DFT results

Task: estimate the HSE06 result for Cd3 Cs2 Te4 (No. 72) (temperature: 300).
Answer: lattice thermal conductivity along the most conductive direction at 300 K from the Boltzmann transport equation with HSE06 0.41 W/(m K), HSE06-BTE average κ_lat at 300 K with no isotope scattering 0.35 W/(m K), τ_4ph⁻¹/τ_tot⁻¹ for heat-carrying phonons at T = 300 K (HSE06, Boltzmann equation) 23.3 %, phonon MFP at 50% of cumulative κL at 300 K from the HSE06 Boltzmann transport equation 7.8 nm, a-axis lattice thermal conductivity at 300 K (BTE, HSE06) 0.41 W/(m K) and κL along b at 300 K (BTE, HSE06) 0.39 W/(m K)

Q: What does r2SCAN give for Bi6 Nb3 O18 Sc1 (No. 1)?
A: The B/G is 1.39, the vl is 4.13 km/s, the shear-wave speed cs is 2.50 km/s, the average speed of sound is 2.76 km/s, the Debye temperature (ΘD) is 341 K and the minimum lattice thermal conductivity is 0.87 W/(m K).

Task: estimate the r2SCAN result for Ir1 Mn1 Zr2 (No. 123).
Answer: real part of the dielectric function at 633 nm -4.9 and imaginary dielectric function ε2(633 nm) 20

Task: estimate the r2SCAN+U result for O7 Pu2 Ti2 (No. 12).
Answer: principal EFG component Vzz at the Ti site 3.21 ×10²¹ V/m², asymmetry parameter of the electric field gradient at Ti 0.10, absolute value of the nuclear quadrupole coupling constant of titanium 19.1 MHz and position of the highest-frequency peak in the titanium NQR spectrum 4.10 MHz

Task: estimate the r2SCAN result for Au1 Co2 Ge4 (No. 166) (remark: metallic, and in good metals electrons carry most of the heat).
Answer: B/G 2.87, vl 4.59 km/s, shear-wave speed cs 2.24 km/s, average speed of sound 2.52 km/s, Debye temperature (ΘD) 301 K and minimum lattice thermal conductivity 0.82 W/(m K)

Task: estimate the r2SCAN result for Ge (germanium) (No. 139).
Answer: real part of the dielectric function at 633 nm 21 and imaginary dielectric function ε2(633 nm) 4.8

Q: What does r2SCAN give for Ni5 Pt6 Zn1 (No. 65)?
A: The magnetization M is 0.5 μB per atom.

Task: estimate the r2SCAN+rVV10 result for MgIn₂S₄ (magnesium indium sulfide) (No. 121) (at T = 300 K).
Answer: 50% quantile of the κL-weighted phonon frequency distribution 42 cm⁻¹ and 90% quantile of the κL-weighted phonon frequency distribution 80 cm⁻¹

Task: estimate the r2SCAN+rVV10 result for Dy1 Ho2 Rb3 S6 (No. 12).
Answer: distance between the nearest holmium and sulfur atoms 2.74 Å, distance between the nearest dysprosium and sulfur atoms 2.75 Å and distance between the nearest rubidium and sulfur atoms 3.29 Å

Q: What does r2SCAN+rVV10 shifted to the HSE06 gap give for C7H7Cl2NO2S (P-1)?
A: The n (λ = 589 nm, E at 49° to a) is 1.57, the principal index of refraction at λ = 589 nm with vibration direction 18° from c is 1.87 and the refractive index at 589 nm in a direction 41° from the b axis is 2.00.

Q: What does r2SCAN give for Ag1 Nd5 Te4 (No. 87)?
A: The mean atomic volume is 32 Å3/atom.

Q: What does r2SCAN+rVV10 with HSE06 band edges give for the point defect v_{Se} in ordered Hg₀.₅Zn₀.₅Se (No. 122)?
A: The E(2+/0) - E_VBM is 0.50 eV and the E_CBM - E(2+/0) is 0.50 eV.